Calculated properties

formula & space group & method & result \\
\hline
La$_4$CoCu & P2$_1$/m, no. 11 & DFT-r2SCAN & E_above_hull 63 meV/atom; crystal binding energy relative to isolated atoms 4.08 eV per atom; N(E$_F$) 1.01 per eV per atom; γ$_{band}$ 14.34 mJ/(mol K²); density ρ 6.55 g/cm³ \\
Ba4IrAu & C2/c & r²SCAN+rVV10 & E_above_hull 43 meV/atom; crystal binding energy relative to isolated atoms 3.73 eV per atom; N(E$_F$) 0.55 per eV per atom; γ$_{band}$ 7.74 mJ/(mol K²); density ρ 5.91 g/cm³; formation energy with SOC -0.315 eV per atom \\
Ca$_6$Tl$_5$Sn & Cmmm, no. 65 & DFT-r2SCAN & E_above_hull 9 meV/atom; crystal binding energy relative to isolated atoms 2.74 eV per atom; N(E$_F$) 0.46 per eV per atom; γ$_{band}$ 13.0 mJ/(mol K²); density ρ 6.66 g/cm³; formation energy with SOC -0.599 eV per atom \\
LaRh$_2$Ge$_2$ & P4/nmm, no. 129 & DFT-r2SCAN & E_above_hull 21 meV/atom; crystal binding energy relative to isolated atoms 5.46 eV per atom; N(E$_F$) 0.57 per eV per atom; γ$_{band}$ 6.75 mJ/(mol K²); density ρ 8.75 g/cm³ \\
NiGa$_2$Te$_4$ & P1, no. 1 & r²SCAN+rVV10 & E_above_hull 74 meV/atom; crystal binding energy relative to isolated atoms 3.27 eV per atom; N(E$_F$) 0.10 per eV per atom; γ$_{band}$ 1.61 mJ/(mol K²); density ρ 5.86 g/cm³; formation energy with SOC -0.266 eV per atom \\
Y2SnGe & P21/m & DFT-r2SCAN & E_above_hull 16 meV/atom; crystal binding energy relative to isolated atoms 4.74 eV per atom; N(E$_F$) 0.44 per eV per atom; γ$_{band}$ 4.20 mJ/(mol K²); density ρ 6.09 g/cm³; formation energy with SOC -0.900 eV per atom \\
Sc$_2$ZrAl & I4/mmm, no. 139 & DFT-r2SCAN & E_above_hull 75 meV/atom; crystal binding energy relative to isolated atoms 4.56 eV per atom; N(E$_F$) 1.06 per eV per atom; γ$_{band}$ 9.96 mJ/(mol K²); density ρ 4.03 g/cm³ \\
La2Ni7Al3 & P2/m & DFT-r2SCAN & E_above_hull 39 meV/atom; crystal binding energy relative to isolated atoms 4.72 eV per atom; N(E$_F$) 0.66 per eV per atom; γ$_{band}$ 18.6 mJ/(mol K²); density ρ 7.00 g/cm³ \\